With DFT (PBE), we obtain for orthorhombic GePbSTe (Pmmn) a conventional cell volume (8 atoms) of 218.0 Å³. Calculations on Pb3WO6 (R3) with HSE06 hybrid DFT yield a conventional cell volume (hexagonal axes) of 497.7 Å³ and a number of atoms in the cell of 30. Calculations on rhombohedral Cd₂Hg₃Te₅ (R3m) with PBEsol+D3(BJ) yield a conventional cell volume (hexagonal axes, 30 atoms) of 1003 Å³. With DFT-LDA, we obtain for trigonal PbS₂Zn (P3m1) a conventional cell volume (4 atoms) of 98.11 Å³.